First-principles data

crystal, space group, system, method, mean in-plane stress (negative in compression) [GPa]
CaGaH5, #4, +2% equibiaxial strain in (001), SevenNet-l3i5 (machine-learned potential), 1.034
CoAg, #166, -0.8% equibiaxial strain in (0001), LDA, -3.095